When SnPb4S2Te3 in I4mm is calculated with PET-OMAD-S (machine-learned potential), the volume of the unit cell is 600.7 Å³ and the number of atoms in the cell is 20.

We ran vdW-DF-cx on Li4GeS4 in Pnma, No. 62 and found that its unit cell volume (Z = 4) is 668.2 Å³ and its volume per atom is 18.56 Å³.

When SrIrIn4 in Pmma is calculated with DFT (PBEsol), the cell volume V (12 atoms) is 283.5 Å³.

When KRu2P2 in I4/mmm, No. 139 is calculated with r²SCAN+rVV10, the unit cell volume is 196.8 Å³, the number of formula units Z is 2 and the volume per atom is 19.68 Å³.

When SrAc2Se4 in I-42d, No. 122 is calculated with r²SCAN+rVV10, the volume of the unit cell (Z = 4) is 813.1 Å³.

We ran GAM on In6Bi3Te2Se in C2/m and found that its unit-cell volume (24 atoms) is 822.8 Å³.

We ran r²SCAN+rVV10 on CePd2In6Sn in I4/mmm, No. 139 and found that its cell volume V is 461.4 Å³ and its number of atoms in the cell is 20.

We ran optB86b-vdW on RhPtGe in F-43m, No. 216 and found that its unit cell volume is 191.8 Å³ and its number of atoms in the cell is 12.